DFT results

CoPdCu2N (space group P4/mmm) / OFR2 / volume of the unit cell (Z = 1): 55.39 Å³
GeHfSiTi (space group No. 6) / DFT-LDA / cell volume V: 126.9 Å³ / number of atoms in the cell: 8
Au3CdPb (space group P3m1) / revPBE / unit cell volume: 119.3 Å³ / number of atoms in the cell: 5 / volume per atom: 23.86 Å³
C₃GaNSi₃ (space group No. 186) / r²SCAN / volume of the conventional unit cell: 168.3 Å³ / number of formula units Z: 2
B2 CdNd / r²SCAN / conventional cell volume (2 atoms): 56.72 Å³
BaSe₂Y₃Zn₄ (space group No. 166) / r²SCAN / conventional cell volume (hexagonal axes, Z = 3): 714.0 Å³ / volume per atom: 23.80 Å³
Ga₃LaRh (space group No. 107) / HSE / cell volume V: 198.6 Å³ / number of atoms in the cell: 10
V2WRu3Si3 (space group Amm2) / PET-OMat-S (machine-learned potential) / volume of the conventional unit cell: 249.7 Å³ / number of formula units Z: 2
AlB₂Co₅Ta₂ (space group No. 127) / r²SCAN / volume of the unit cell (20 atoms): 217.8 Å³ / volume per atom: 10.89 Å³
Au₁₂In₃Sn (space group No. 123) / HSEsol / conventional cell volume: 286.6 Å³ / number of formula units Z: 1 / volume per atom: 17.92 Å³
CoIn₃Ni₂ (space group No. 164) / r2SCAN+rVV10 / cell volume (6 atoms): 90.59 Å³ / volume per atom: 15.10 Å³
Ca₅Se₄Te (space group No. 71) / r²SCAN / unit cell volume (20 atoms): 548.0 Å³